crystal; symmetry; theory; cell volume per atom [A^3/atom]
orthorhombic Ba4 O8 Pb1 Sb1; Cmmm, orthorhombic; r²SCAN; 17.5